{"compound": "LaCdAsO", "space_group": "No. 129", "system": "carriers: electrons", "method": "HSE06", "electron mass in HSE06, in the lightest direction [mₑ]": 0.44, "electron mass in HSE06, in the heaviest direction [mₑ]": 0.51, "assured density-of-states mass of the electrons in HSE06 [mₑ]": 0.26, "complexity factor of the electrons in HSE06": 1, "assured complexity factor of the electrons in HSE06": 0.9, "least vertical distance from the electrons' band to the next, near its edge, in HSE06 [eV]": 0.06}
{"compound": "FeRhIrPt", "space_group": "No. 47", "method": "r2SCAN", "states at the Fermi level [per eV per atom]": 0.69}
{"compound": "Ca2B6O11", "space_group": "P21/c", "system": "Si on B's site, site 4e at 0.01 0.25 0.99, in the growth that favours it most", "method": "r2SCAN with HSE06 band edges", "formation energy with Fermi level in mid gap [eV]": 0.78}
{"compound": "Cd2HgMnS4", "space_group": "R3m", "method": "PBEsol", "remark": "not the ground state", "density [g/cm³]": 5.293, "mean distance to the nearest neighbour [Å]": 2.466, "lattice constant a [Å]": 4.080, "lattice constant c [Å]": 39.73, "mean distance from the Mn site to its 4 nearest neighbours [Å]": 2.418}
{"compound": "ScInN₂", "space_group": "No. 141", "system": "at a pressure of 2.5 GPa", "method": "PET-MAD-S 1.6 (machine-learned potential)", "mean lattice thermal conductivity at 300 K [W/(m K)]": 15.94, "lattice thermal conductivity across the c axis at 300 K [W/(m K)]": 16.26, "lattice thermal conductivity along the c axis at 300 K [W/(m K)]": 15.30, "mean lattice thermal conductivity at 300 K with a single isotope of each element [W/(m K)]": 15.95}
{"compound": "V4GaAsN2", "space_group": "P-6m2", "method": "r2SCAN", "mean field temperature [K]": 297, "Curie Weiss temperature [K]": -445, "magnon bandwidth [meV]": 328}
{"compound": "a-C₁₀H₃₄Si₅₆ (mass density 2.097 g cm⁻³)", "method": "r2SCAN+rVV10", "remark": "a learned potential made the glass; the alloy has partly unmixed", "harmonic heat capacity (100 K) [J/(g K)]": 0.342, "harmonic heat capacity (150 K) [J/(g K)]": 0.525, "harmonic heat capacity (200 K) [J/(g K)]": 0.669, "harmonic heat capacity (250 K) [J/(g K)]": 0.779, "harmonic heat capacity (300 K) [J/(g K)]": 0.863, "harmonic heat capacity (400 K) [J/(g K)]": 0.982}
{"compound": "Sr₄SeS₃", "space_group": "No. 221", "method": "r2SCAN+rVV10 shifted to the HSE06 gap", "onset of direct absorption at 10 per μm [eV]": 3.98, "direct absorption at 589 nm [per μm]": 0.00, "efficiency of an ideal solar cell 0.5 μm thick by direct absorption [%]": 0.4}
{"compound": "MoTe₂(0001) [P6₃/mmc] on top of MgSiAs₂(100) [I-42d]", "method": "r2SCAN+rVV10 with HSE06 band edges", "valence offset (film less substrate) [eV]": 0.07, "conduction offset (film less substrate) [eV]": -0.48}
{"compound": "AuIn₂", "space_group": "No. 157", "system": "Pt at the Au position (site 1 of 2), 1-in-9 replacement", "method": "TM", "remark": "doubtful: it includes the strain energy of another functional's geometry", "substitution energy [eV]": -0.8}
{"compound": "NbW₃Se₇Te", "space_group": "No. 156", "system": "ε_[1-100] = +1.5%, uniaxial", "method": "r2SCAN+D3(BJ)", "computed band gap [eV]": 0.0}
{"compound": "ScMnPt2", "space_group": "P4/mmm", "method": "r2SCAN", "formation energy [eV/atom]": -1.0}
{"compound": "Li₂ZnS₂", "space_group": "No. 156", "method": "HSE06", "computed least direct gap [eV]": 3.34, "computed band gap with spin-orbit coupling [eV]": 3.33}
{"compound": "kesterite-type Cu₂ZnGeS₄", "system": "S vacancy, in the growth environment that most promotes this defect", "method": "r2SCAN with HSE06 band edges", "remark": "further charges may be stable", "formation energy with Fermi level in mid gap [eV]": 1.54}
{"compound": "Zn₃Te₂Se", "space_group": "No. 9", "system": "Se vacancy", "method": "DD-RSH-CAM", "remark": "further charges may be stable", "transition level above valence band (+2/0) [eV]": 1.06, "transition level below conduction band (+2/0) [eV]": 1.66, "transition level above valence band (0/-2) [eV]": 1.95, "transition level below conduction band (0/-2) [eV]": 0.77}
{"compound": "Nb₃B₄", "space_group": "No. 71", "system": "under +4.5% shear between [010] and [001]", "method": "HISS", "computed band gap [eV]": 0.0, "expt.": "unstrained Nb3B4 (Immm): band gap = 0 eV (metallic, no gap)"}